First-principles data

| crystal | symmetry | functional | result |
|---|---|---|---|
| Cu₂FeAl | P4/mmm, No. 123 | r²SCAN | electrons per atom (filled shells, Cu 3d) 9.7; band centre from the Fermi level (filled shells, Cu 3d) -3.52 eV; electrons per atom (filled shells, Fe 3d) 6.9; band centre from the Fermi level (filled shells, Fe 3d) -2.54 eV; electrons per atom (filled shells, Al 3p) 2.6; band centre from the Fermi level (filled shells, Al 3p) -4.08 eV |
| Ba₂Au₄Ga₃Bi | P-4m2, No. 115 | r²SCAN | electrons per atom (filled shells, Ga 4p) 2.4; band centre from the Fermi level (filled shells, Ga 4p) -2.98 eV; electrons per atom (filled shells, Bi 6s) 1.8; band centre from the Fermi level (filled shells, Bi 6s) -11.03 eV; electrons per atom (filled shells, Bi 6p) 3.7; band centre from the Fermi level (filled shells, Bi 6p) -2.96 eV |
| Cs₂BaCd₂O₄ | C2/m, No. 12 | r²SCAN | electrons per atom (filled shells, O 2p) 5.3; band centre from the valence band top (filled shells, O 2p) -1.14 eV |
| BaLu₂Si₃O₁₀ | P2₁/m, No. 11 | r²SCAN | electrons per atom (filled shells, Ba 5p) 5.9; band centre from the valence band top (filled shells, Ba 5p) -10.33 eV; electrons per atom (filled shells, Lu 5d) 1.2; band centre from the valence band top (filled shells, Lu 5d) -2.92 eV; electrons per atom (filled shells, Lu 4f) 14; band centre from the valence band top (filled shells, Lu 4f) -1.47 eV |
| NdAg₂Si₂ | I4/mmm, No. 139 | r²SCAN | electrons per atom (filled shells, Nd 5d) 2.3; band centre from the Fermi level (filled shells, Nd 5d) -2.66 eV; electrons per atom (filled shells, Ag 4d) 9.7; band centre from the Fermi level (filled shells, Ag 4d) -5.67 eV; electrons per atom (filled shells, Si 3p) 3.2; band centre from the Fermi level (filled shells, Si 3p) -3.40 eV |
| Zr₃Rh₂Pd | P4/mmm, No. 123 | r²SCAN | electrons per atom (filled shells, Zr 4d) 2.9; band centre from the Fermi level (filled shells, Zr 4d) -2.82 eV; electrons per atom (filled shells, Rh 4d) 8.3; band centre from the Fermi level (filled shells, Rh 4d) -3.25 eV; electrons per atom (filled shells, Pd 4d) 9.2; band centre from the Fermi level (filled shells, Pd 4d) -3.83 eV |
| C₁₁H₁₈Cl₂N₄OZn | P-1, No. 2 | r2SCAN+rVV10 | electrons per atom (filled shells, N 2p) 3.3; band centre from the valence band top (filled shells, N 2p) -4.90 eV; electrons per atom (filled shells, H 1s) 0.6; band centre from the valence band top (filled shells, H 1s) -4.96 eV; electrons per atom (filled shells, Zn 3d) 10; band centre from the valence band top (filled shells, Zn 3d) -5.04 eV |
| LaCu₂Ga₅ | Immm, No. 71 | r²SCAN | electrons per atom (filled shells, La 5d) 2.2; band centre from the Fermi level (filled shells, La 5d) -2.74 eV; electrons per atom (filled shells, La 4f) 0.2; band centre from the Fermi level (filled shells, La 4f) -1.58 eV; electrons per atom (filled shells, Cu 3d) 9.7; band centre from the Fermi level (filled shells, Cu 3d) -3.98 eV |
| C₉H₁₁FN₂O₃ | P-1, No. 2 | r2SCAN+rVV10 | electrons per atom (filled shells, N 2p) 3.4; band centre from the valence band top (filled shells, N 2p) -5.84 eV; electrons per atom (filled shells, F 2p) 5.2; band centre from the valence band top (filled shells, F 2p) -5.73 eV |
| RhCuZn4 | Cmcm | r²SCAN | electrons per atom (filled shells, Rh 4d) 8.9; band centre from the Fermi level (filled shells, Rh 4d) -2.43 eV; electrons per atom (filled shells, Cu 3d) 9.8; band centre from the Fermi level (filled shells, Cu 3d) -3.38 eV; electrons per atom (filled shells, Zn 3d) 10; band centre from the Fermi level (filled shells, Zn 3d) -7.73 eV |
| YScMg₁₄ | P4/mmm, No. 123 | r²SCAN | electrons per atom (filled shells, Y 4d) 3.2; band centre from the Fermi level (filled shells, Y 4d) -1.26 eV; electrons per atom (filled shells, Sc 3d) 2.4; band centre from the Fermi level (filled shells, Sc 3d) -0.98 eV |
| CaLaZnAl | F-43m | r²SCAN | electrons per atom (filled shells, La 5d) 2.7; band centre from the Fermi level (filled shells, La 5d) -1.86 eV; electrons per atom (filled shells, La 4f) 0.2; band centre from the Fermi level (filled shells, La 4f) -0.85 eV; electrons per atom (filled shells, Zn 3d) 10; band centre from the Fermi level (filled shells, Zn 3d) -7.28 eV |
| KNaLaBiO5 | P4/nmm | r²SCAN | electrons per atom (filled shells, K 3p) 6.0; band centre from the valence band top (filled shells, K 3p) -12.25 eV; electrons per atom (filled shells, La 5d) 1.1; band centre from the valence band top (filled shells, La 5d) -1.90 eV; electrons per atom (filled shells, La 4f) 0.2; band centre from the valence band top (filled shells, La 4f) -0.81 eV |
| VFeGaC | P-3m1 | r²SCAN | electrons per atom (filled shells, Ga 4p) 2.3; band centre from the Fermi level (filled shells, Ga 4p) -3.96 eV; electrons per atom (filled shells, C 2p) 3.3; band centre from the Fermi level (filled shells, C 2p) -5.22 eV |
| La₅Zn₄Sn | P4/mmm, No. 123 | r²SCAN | electrons per atom (filled shells, La 5d) 2.6; band centre from the Fermi level (filled shells, La 5d) -1.58 eV; electrons per atom (filled shells, La 4f) 0.2; band centre from the Fermi level (filled shells, La 4f) -0.99 eV; electrons per atom (filled shells, Zn 3d) 9.9; band centre from the Fermi level (filled shells, Zn 3d) -7.15 eV |
| Cs₂Ra₂O₃ | P2₁/c, No. 14 | r2SCAN+rVV10 | electrons per atom (filled shells, Cs 5p) 5.9; band centre from the valence band top (filled shells, Cs 5p) -8.83 eV; electrons per atom (filled shells, O 2p) 5.4; band centre from the valence band top (filled shells, O 2p) -1.17 eV |
| CoCrS₃ | P2₁/m, No. 11 | r²SCAN | electrons per atom (filled shells, Co 3d) 7.7; band centre from the valence band top (filled shells, Co 3d) -2.07 eV; electrons per atom (filled shells, Cr 3d) 4.8; band centre from the valence band top (filled shells, Cr 3d) -2.32 eV; electrons per atom (filled shells, S 3p) 4.6; band centre from the valence band top (filled shells, S 3p) -3.67 eV |
| C₅H₃ClN₂O₂ | P2₁/c, No. 14 | r2SCAN+rVV10 | electrons per atom (filled shells, C 2p) 2.6; band centre from the valence band top (filled shells, C 2p) -4.59 eV; electrons per atom (filled shells, H 1s) 0.7; band centre from the valence band top (filled shells, H 1s) -5.18 eV; electrons per atom (filled shells, O 2p) 4.3; band centre from the valence band top (filled shells, O 2p) -3.16 eV |
| FeRu₅ | Amm2, No. 38 | r²SCAN | electrons per atom (filled shells, Fe 3d) 6.6; band centre from the Fermi level (filled shells, Fe 3d) -3.17 eV; electrons per atom (filled shells, Ru 4d) 7.2; band centre from the Fermi level (filled shells, Ru 4d) -3.28 eV |
| MgCu5Ga2 | P4/mmm | r²SCAN | electrons per atom (filled shells, Cu 3d) 9.8; band centre from the Fermi level (filled shells, Cu 3d) -3.46 eV; electrons per atom (filled shells, Ga 4s) 1.4; band centre from the Fermi level (filled shells, Ga 4s) -7.23 eV; electrons per atom (filled shells, Ga 4p) 3.1; band centre from the Fermi level (filled shells, Ga 4p) -3.69 eV |
| Pu(HF₂)F₃ | C2/c, No. 15 | r2SCAN+rVV10 | electrons per atom (filled shells, F 2p) 5.4; band centre from the valence band top (filled shells, F 2p) -3.89 eV |
| Ac₃Cu₂RuO₉ | C2/m, No. 12 | r2SCAN+U | electrons per atom (filled shells, Cu 3d) 9.2; band centre from the Fermi level (filled shells, Cu 3d) -4.44 eV; electrons per atom (filled shells, Ac 6d) 1.0; band centre from the Fermi level (filled shells, Ac 6d) -4.28 eV; electrons per atom (filled shells, Ac 5f) 0.4; band centre from the Fermi level (filled shells, Ac 5f) -3.97 eV |
| Zn₃Ga₂Al₃ | Immm, No. 71 | r²SCAN | electrons per atom (filled shells, Al 3p) 2.5; band centre from the Fermi level (filled shells, Al 3p) -4.52 eV |
| PdGeF₆ | P-31c, No. 163 | r²SCAN | electrons per atom (filled shells, F 2p) 5.6; band centre from the valence band top (filled shells, F 2p) -3.37 eV |
| inverse spinel NiIn₂S₄ | Imma, No. 74 | r²SCAN | electrons per atom (filled shells, Ni 3d) 8.5; band centre from the valence band top (filled shells, Ni 3d) -2.22 eV; electrons per atom (filled shells, In 5s) 0.9; band centre from the valence band top (filled shells, In 5s) -6.50 eV; electrons per atom (filled shells, In 5p) 1.5; electrons per atom (filled shells, S 3p) 4.7 |
| CeRh₂Sn | Amm2, No. 38 | r²SCAN | electrons per atom (filled shells, Ce 5d) 2.3; band centre from the Fermi level (filled shells, Ce 5d) -3.39 eV; electrons per atom (filled shells, Ce 4f) 1.1; band centre from the Fermi level (filled shells, Ce 4f) -1.61 eV; electrons per atom (filled shells, Rh 4d) 8.3; band centre from the Fermi level (filled shells, Rh 4d) -2.96 eV |
| Sr₃Ga₂HfO₈ | P-3m1, No. 164 | r²SCAN | electrons per atom (filled shells, O 2p) 5.1; band centre from the valence band top (filled shells, O 2p) -1.94 eV |
| Na₃DyI₆ | C2, No. 5 | r2SCAN+rVV10 | electrons per atom (filled shells, Dy 5d) 1.8; electrons per atom (filled shells, I 5p) 5.5; band centre from the valence band top (filled shells, I 5p) -1.15 eV |
| LaMgIn₆ | P4/mmm, No. 123 | r²SCAN | electrons per atom (filled shells, La 5d) 2.4; band centre from the Fermi level (filled shells, La 5d) -2.03 eV; electrons per atom (filled shells, La 4f) 0.1; band centre from the Fermi level (filled shells, La 4f) -1.22 eV; electrons per atom (filled shells, In 5s) 1.2; band centre from the Fermi level (filled shells, In 5s) -4.99 eV |
| Sc2CuAl | Fm-3m | r²SCAN | electrons per atom (filled shells, Sc 3d) 1.9; band centre from the Fermi level (filled shells, Sc 3d) -1.78 eV; electrons per atom (filled shells, Cu 3d) 9.7; band centre from the Fermi level (filled shells, Cu 3d) -3.09 eV; electrons per atom (filled shells, Al 3p) 2.9; band centre from the Fermi level (filled shells, Al 3p) -2.07 eV |
| PbBi₂Fe₂TiO₉ | Cmm2, No. 35 | r2SCAN+U | electrons per atom (filled shells, Pb 6s) 1.8; band centre from the valence band top (filled shells, Pb 6s) -5.59 eV; electrons per atom (filled shells, Pb 6p) 1.0; band centre from the valence band top (filled shells, Pb 6p) -3.17 eV; electrons per atom (filled shells, Bi 6s) 1.8; band centre from the valence band top (filled shells, Bi 6s) -8.67 eV |
| K₂PbHfTe₄ | P2/m, No. 10 | r2SCAN+rVV10 | electrons per atom (filled shells, K 3p) 6.0; band centre from the valence band top (filled shells, K 3p) -14.43 eV; electrons per atom (filled shells, Pb 6s) 1.9; band centre from the valence band top (filled shells, Pb 6s) -7.41 eV; electrons per atom (filled shells, Pb 6p) 1.8; electrons per atom (filled shells, Hf 5d) 2.6 |